Calculated properties

We ran r2SCAN on Rb2K2BeP2 in R-3m and found that its r2SCAN gap without the coupling is 1.39 eV.